Calculated properties

crystal, space group, functional, real relative permittivity (n² − k²) at 633 nm, imaginary part of the dielectric function at 633 nm
LiGe, "I4_1/a, #88", r2SCAN, 12, 23